1. LiAsF6·3H2O [P6_3mc, hexagonal]: r²SCAN+rVV10 incompressibility 24 GPa
2. CaMnSiO5 [C2/c]: r²SCAN+U incompressibility 147 GPa
3. antifluorite dilithium telluride [Fm-3m, cubic]: r²SCAN+rVV10 incompressibility 28 GPa
4. elemental chlorine (Cl) [Cmce, orthorhombic]: r²SCAN+rVV10 incompressibility 12 GPa [experiment: bulk modulus = 13.1 GPa (solid)]